Calculated properties

Q: What does r2SCAN+U give for the (012) facet of Cr8O21 (space group P-1)?
A: The surface ionization potential (IP) is 7.68 eV.

Q: What does DFT-r2SCAN give for the (101) surface of Ca4(CN2)N2 (space group Pnma) (ending in Ca over N, N (out of CN), Ca, C (out of CN) and N, from the bulk band edges)?
A: The surface ionization potential (IP) is 2.78 eV.

Q: What does DFT-r2SCAN give for a 2D form of tungsten ditelluride?
A: The ionization potential (IP) is 4.85 eV.

Task: estimate the DFT-r2SCAN result for the (001) facet of La3Os2O10 (space group C2/m) (terminated by Os over 2 O, O, O, 2 La, O, O, 2 O, Os and O, from the bulk band edges).
Answer: surface ionization potential (IP) 6.29 eV

Task: estimate the DFT-HSE06 result for the (10-13) facet of InSiS3 (space group P-31m) (terminated by S over S, a half-occupied layer of Si, S, In, S and S, from the bulk band edges).
Answer: surface ionization potential (IP) 6.67 eV

Task: estimate the DFT-r2SCAN result for the (011) facet of LiLa2HO3 (space group Immm) (terminated by a half-occupied layer of LiH over O, from the bulk band edges).
Answer: surface ionization potential (IP) 4.85 eV

Task: estimate the DFT-r2SCAN result for the (100) facet of tin(IV) fluoride (space group I41/amd) (terminated by F over SnF2, from the bulk band edges).
Answer: surface ionization potential (IP) 11.69 eV

Task: estimate the DFT-HSE06 result for the (001) surface of Sb2S3 (space group P-1) (ending in S over S and Sb, from the bulk band edges).
Answer: surface ionization potential (IP) 5.92 eV

Q: What does HSEsol give for a (010) film of Cu2SiS3 (about 11 Å thick (on the ordered crystal's own axes))?
A: The ionization potential (IP) is 5.37 eV.

Q: What does DFT-HSE06 give for the (001) facet of lanthanum orthoantimonate (space group P21/c) (terminated by O over LaO, from the bulk band edges)?
A: The surface ionization potential (IP) is 6.79 eV.

Task: estimate the r2SCAN+rVV10 result for the (101) facet of tetragonal platinum(II) sulfide.
Answer: surface ionization potential (IP) 5.66 eV

Q: What does DFT-HSE06 give for the (021) facet of Cu2SiTe3 (space group Cc) (terminated by a half-occupied layer of Te over Cu, Te and Si, from the bulk band edges)?
A: The surface ionization potential (IP) is 4.61 eV.